Within DFT-r2SCAN, 43.9Al2O3·25.9HfO2·20.1SiO2·10.1ZrO2 glass (remark: a learned potential made the glass) is found to have a static dielectric constant of 11.853. Within r2SCAN0, Si (silicon) (based on the r2SCAN crystal structure) is found to have a computed least direct gap of 4.02 eV. As measured, it has a smallest direct gap of 3.35 eV (crystalline silicon, E0' transition). Se on Sb's site in half-Heusler NbRuSb [F-43m] was studied in DFT-HSE06 (remark: further charges may be stable), where its transition level above valence band (+1/0) equals 1.02 eV and its transition level below conduction band (+1/0) equals 0.00 eV. Gd3NSe3 [Pnma] was studied in DFT-r2SCAN, where its bulk modulus equals 61 GPa. Within DFT-r2SCAN, Gd2W2O9 [P-1, No. 2] is found to have a bulk modulus of 120 GPa. Within r2SCAN+rVV10, the hexagonal CuScO2(10-10)/GaSe(0001) [P63/mmc] interface is found to have a work of separation of 0.33 J/m², a shortest distance across of 3.13 Å and an interface dipole of 0.02 eV. Within DFT-r2SCAN, Zr5Al3C [P63/mcm, No. 193] is found to have a plasma frequency of 3.37 eV, a rms Fermi velocity of 3.47 ×10⁵ m/s, a resistivity times mean free path of 16.8 ×10⁻¹⁶ Ω m², a lowest plasma frequency of 2.00 eV, a highest plasma frequency of 5.10 eV and a resistivity times mean free path along best axis of 7.62 ×10⁻¹⁶ Ω m². Within DFT-r2SCAN, NaRaY(BO3)2 [R-3, No. 148] is found to have an electron density of states mass of 0.48 m_e, an effective density of conduction states at 300 K of 8.2e+18 per cm³, a distance to the next conduction band of 1.07 eV, a hole mass of 2.0 m_e, a hole density of states mass of 2.7 m_e and an effective density of valence states at 300 K of 1.1e+20 per cm³. BaSr2CaS4 [P2/m, No. 10] was studied in r2SCAN+rVV10, where its nearest neighbours (Sr–S) equals 2.96 Å, its nearest neighbours (Ca–S) equals 2.97 Å and its nearest neighbours (Ba–S) equals 3.08 Å. Within DFT-r2SCAN, Fe11Ge5 [P4/mmm, No. 123] is found to have a states at the Fermi level of 0.39 per eV per atom. Zr6SiSb2 [P-62m] was studied in DFT-r2SCAN, where its volume equals 22 Å³/atom. Within r2SCAN+rVV10 with HSE06 band edges, the Mo_i defect in 2H-molybdenum ditelluride (Δμ at the growth limit of lowest defect ΔHf) is found to have a formation energy with Fermi level at valence band top (charge +2) of 1.83 eV, a formation energy with Fermi level at valence band top (charge +1) of 2.29 eV, a formation energy with Fermi level at valence band top (charge 0) of 3.14 eV, a formation energy with Fermi level at valence band top (charge -1) of 4.13 eV and a formation energy with Fermi level at valence band top (charge -2) of 5.58 eV. C15H15N3O3S [P-1, No. 2] was studied in r2SCAN+SOC, where its r2SCAN gap with the coupling equals 3.40 eV. Within HSE06+SOC, electrons in AgAuAl2O4 [P-6m2] is found to have a highest power factor over relaxation time (300 K) of 4.4 ×10¹⁰ W/(m K² s), a highest power factor over relaxation time (600 K) of 12 ×10¹⁰ W/(m K² s) and a highest power factor over relaxation time (900 K) of 19 ×10¹⁰ W/(m K² s). Within DFT-r2SCAN, HfZn2 [P-62m, No. 189] is found to have an interband ε2 (0.5 eV) of 36, an interband ε2 (0.75 eV) of 46, an interband ε2 (1 eV) of 46, an interband ε2 (1.25 eV) of 38, an interband ε2 (1.5 eV) of 31 and an interband ε2 (2 eV) of 26. Within SevenNet-l3i5 (machine-learned potential), the TiV4Pt5 (110) surface [P4/mmm, No. 123] (3.8 Å thick film) is found to have a surface energy of 1.9 J/m2. Li2NaTaS4 [P-42m, No. 111] ((001) biaxial strain, ε = +3%) was studied in DFT-HSE06, where its computed band gap equals 4.2 eV. Within r2SCAN+rVV10 with HSE06 band edges, P42/mmc PtS(101) on R3m GeTe(11-20) is found to have a valence offset (film less substrate) of -0.87 eV and a conduction offset (film less substrate) of -0.01 eV. Within SCAN, BeCdHgTe3 [P3m1] (remark: doubtful: it includes the strain energy of another functional's geometry) is found to have an energy of formation of -0.3 eV/atom. KZnSbS3 [P21/m, No. 11] was studied in r2SCAN+rVV10, where its mean electron mass equals 0.75 m_e. Within DFT-r2SCAN, CeCu4Al8 [I4/mmm, No. 139] is found to have a log moment slope with log volume of 0.66 and a hydrostatic bulk modulus of 109 GPa. The Sb_Se defect in In3AsSe3 [Cm, No. 8] (Wyckoff position 2a (0.68, 0, 0.53)) was studied in r2SCAN+rVV10 with HSE06 band edges (remark: further charges may be stable), where its unpaired electrons (charge 0) equals 1 and its unpaired electrons (charge -1) equals 0.00. Within DFT-r2SCAN, BaZn2F7 [Cmmm, No. 65] is found to have a computed whole band gap of the insulating spin of 6.23 eV. Y5IrS4 [I4/mmm] was studied in DFT-r2SCAN, where its interband ε2 (3 eV) equals 6.3 and its interband ε2 (5 eV) equals 5.9. Within DFT-r2SCAN, the 99Ru nuclear gamma resonance (NGR) spectrum of Y5Ru2In [I4/mcm, No. 140] is found to have an isomer shift against Ru metal (Ru) of 0.23 mm/s, a quadrupole coupling (Ru) of -0.48 mm/s, a field gradient Vzz (Ru) of -6.22 ×10²¹ V/m² and a field gradient's asymmetry (Ru) of 0.13. LiScSn2O6 [R3, No. 146] (-1.2% strain applied along the [0001] axis) was studied in DFT-PBEsol, where its energy relative to the unstrained cell equals 0.921 meV/atom and its uniaxial stress, positive in tension equals -2.128 GPa. HfFe4P12 [Im-3] was studied in DFT-r2SCAN (remark: metallic, and in good metals electrons carry most of the heat), where its bulk over shear modulus equals 1.29, its longitudinal sound speed equals 7.90 km/s, its transverse sound speed equals 4.88 km/s, its mean sound speed equals 5.39 km/s, its Debye temperature equals 674 K and its minimum lattice thermal conductivity equals 1.7 W/(m K). Within r2SCAN+rVV10, the rhombohedral Sb(0001)/hexagonal SrPd5(10-10) interface is found to have a work of separation of 2.45 J/m², a shortest distance across of 2.47 Å and a contact potential of -1.10 eV. Electrons in Na5ReO6 [C2/m] was studied in HSE06+SOC, where its Seebeck coefficient at 900 K (doping 1e+18 per cm³) equals -788 μV/K, its Seebeck coefficient at 900 K (doping 1e+19 per cm³) equals -589 μV/K, its Seebeck coefficient at 900 K (doping 1e+20 per cm³) equals -391 μV/K and its Seebeck coefficient at 900 K (doping 1e+21 per cm³) equals -194 μV/K. Zn3Al2Te6 [R3] (at 600 K) was studied in r2SCAN+rVV10, where its lattice thermal conductivity within one 100 nm grain (a) equals 1.4 W/(m K), its lattice thermal conductivity within one 100 nm grain (b) equals 1.4 W/(m K) and its lattice thermal conductivity within one 100 nm grain (c) equals 1.4 W/(m K). Ruddlesden-Popper Ba3Zr2S7 [I4/mmm, No. 139] was studied in r2SCAN+SOC, where its valence spin splitting equals 0.00 meV, its valence spin splitting coefficient α equals 0.00 eV Å, its conduction spin splitting equals 0.00 meV and its conduction spin splitting coefficient α equals 0.00 eV Å. A neutral S vacancy (site 1 of 4) in Pb4SnS4Se [Cm] (30-atom cell, from the pure elements) was studied in DFT (LDA) (remark: doubtful: it includes the strain energy of another functional's geometry), where its defect formation energy equals 2.5 eV.